Calculated properties

When marcasite-type RuAs2 in Pnnm is calculated with OFR2, the unit cell volume (6 atoms) is 99.96 Å³ and the volume per atom is 16.66 Å³.

When HgSb$_{2}$Se$_{2}$Cl$_{2}$ in C2/m, No. 12 is calculated with hybrid DFT (HSE06), the unit cell volume (Z = 2) is 439.5 Å³ and the volume per atom is 31.39 Å³.

We ran DFT (PBEsol) on Ti$_{2}$Ta$_{3}$WC$_{3}$ in P3m1, No. 156 and found that its unit cell volume is 117.3 Å³ and its number of formula units Z is 1.

When LiCoGe in P4/nmm, No. 129 is calculated with DFT (r2SCAN), the unit cell volume (6 atoms) is 87.66 Å³.

We ran hybrid DFT (HSE06) on scandium(III) selenide in Pnma, No. 62 and found that its unit cell volume is 421.6 Å³, its number of formula units Z is 4 and its volume per atom is 21.08 Å³.

When CsYSn2O6 in I-42m is calculated with DFT (PBEsol), the unit cell volume (20 atoms) is 269.9 Å³.

We ran PBE+D3(BJ) on CuIn2SbS2 in I-4m2 and found that its unit cell volume (Z = 2) is 305.2 Å³ and its volume per atom is 25.44 Å³.

We ran DFT (r2SCAN) on SnGe$_{4}$Si in P2$_{1}$, No. 4 and found that its unit cell volume is 288.3 Å³ and its number of formula units Z is 2.

We ran r2SCAN+rVV10 on La$_{2}$TcO$_{4}$ in I4/mmm, No. 139 and found that its unit cell volume (14 atoms) is 209.9 Å³.

We ran DFT (PBEsol) on CsGeO$_{6}$I in P312, No. 149 and found that its unit cell volume (9 atoms) is 150.8 Å³.

We ran DFT (PBE) on La$_{2}$AuGe$_{3}$Si$_{3}$ in Amm2, No. 38 and found that its unit cell volume (18 atoms) is 399.8 Å³ and its volume per atom is 22.21 Å³.

When Ca$_{2}$Rh$_{12}$Si$_{7}$ in P$\bar{3}$, No. 147 is calculated with DFT (r2SCAN), the unit cell volume is 311.0 Å³ and the number of atoms in the cell is 21.